Simulation summary

sanmartinite (ZnWO4)
functional: DFT (PBEsol)
unit cell volume (Z = 2): 131.6 Å³

Cs2CoFe2O6 in I-42d
functional: r²SCAN+U
unit cell volume: 859.8 Å³
number of atoms in the cell: 44

barium germanide Ba2Ge in Fm-3m
functional: DFT (r2SCAN)
unit cell volume: 515.5 Å³
number of formula units Z: 4

sodium silicide NaSi in C2/c
functional: DFT (r2SCAN)
unit cell volume (32 atoms): 757.8 Å³

La2CdO2 in I4/mmm
functional: PET-OMat-S (machine-learned potential)
unit cell volume: 230.7 Å³
number of formula units Z: 2
volume per atom: 23.07 Å³

In-Ga-Sn compound InGa3Sn in P-1
functional: DFT (r2SCAN)
unit cell volume: 221.5 Å³
number of atoms in the cell: 10

La-In compound LaIn2 in P6/mmm
functional: DFT (r2SCAN)
unit cell volume: 84.89 Å³
number of atoms in the cell: 3

barium iron gallium oxide BaFeGaO4 in Cmc21
functional: DFT (r2SCAN)
unit cell volume (56 atoms): 861.3 Å³

scandium selenide Sc2Se3 in P21/m
functional: DFT (PBEsol)
unit cell volume: 236.8 Å³
number of formula units Z: 2
volume per atom: 23.68 Å³

Bi6SbO12 in R-3
functional: DFT (PBEsol)
unit cell volume (hexagonal axes, Z = 3): 854.4 Å³

zinc bismuth sulfide Zn4Bi2S in P4/mmm
functional: DFT (PBE)
unit cell volume: 177.3 Å³
number of atoms in the cell: 7
volume per atom: 25.32 Å³

HgZnSeS in Cc
functional: r²SCAN+D3(BJ)-ATM
unit cell volume: 381.2 Å³
number of formula units Z: 4

Sn3GeSi3 in Cm
functional: DFT (r2SCAN)
unit cell volume (Z = 4): 735.5 Å³

W-Pt-Ni compound WPt3Ni in C2/c
functional: EAM (force field)
remark: doubtful: it relaxed to a cell whose proportions differ from the given one's by over 8%
unit cell volume (20 atoms): 292.2 Å³

BaAg2SiS3Se in P1
functional: optPBE-vdW
unit cell volume (Z = 1): 197.1 Å³

RbKMoCl4Br2 in C2
functional: DFT (PBEsol)
unit cell volume: 502.5 Å³
number of formula units Z: 2

Ti-Ta-W compound TiTa6W in Pm-3
functional: SCAN+rVV10
unit cell volume: 139.1 Å³
number of atoms in the cell: 8

manganese uranium nitride MnU4N8 in P-1
functional: DFT (r2SCAN)
unit cell volume (13 atoms): 178.5 Å³

calcium magnesium telluride CaMg3Te4 in Pmn21
functional: HSEsol
unit cell volume (Z = 2): 566.2 Å³

Cr6Al2GaB6 in C2/m
functional: SevenNet-0 (machine-learned potential)
unit cell volume: 287.1 Å³
number of atoms in the cell: 30
volume per atom: 9.571 Å³

HfMoN2 in P63/mmc
functional: DFT (r2SCAN)
unit cell volume: 86.56 Å³
number of formula units Z: 2

PdS6Cl2 in P21/c
functional: vdW-DF3-opt2
unit cell volume: 471.4 Å³
number of formula units Z: 2

Ge3Si in P-6m2
functional: PET-OMAD-S (machine-learned potential)
unit cell volume: 175.7 Å³
number of formula units Z: 2

lithium chromium fluoride Li4CrF6 in P21/c
functional: r²SCAN+U
unit cell volume (22 atoms): 213.2 Å³

barium calcium zirconium oxide BaCaZr2O6 in Imm2
functional: DFT (PBEsol)
unit cell volume: 275.6 Å³
number of formula units Z: 2

lead magnesium sulfide PbMgS2 in P3m1
functional: MACE-MPA-0 (machine-learned potential)
unit cell volume: 116.4 Å³
number of atoms in the cell: 4

MgIn2TeSe3 in R3m
functional: DFT (r2SCAN)
unit cell volume (hexagonal axes): 617.8 Å³
number of atoms in the cell: 21
volume per atom: 29.42 Å³

Ti-Pd-In compound TiPdIn in P63/mmc
functional: HSE12
unit cell volume (Z = 2): 102.6 Å³

calcium bismuth niobium oxide Ca2BiNbO6 in R-3
functional: DFT (r2SCAN)
unit cell volume (hexagonal axes, Z = 3): 421.9 Å³

Zn3Cd3S4Se2 in P1
functional: DFT (PBEsol)
unit cell volume (Z = 1): 274.3 Å³

MgNi10Pt17Ag8 in P-3m1
functional: DFT (r2SCAN)
unit cell volume: 525.2 Å³
number of atoms in the cell: 36

lanthanum oxide La2O3 in R-3
functional: PET-OMAD-S+D3(BJ) (machine-learned potential)
unit cell volume (hexagonal axes, Z = 6): 551.1 Å³
volume per atom: 18.37 Å³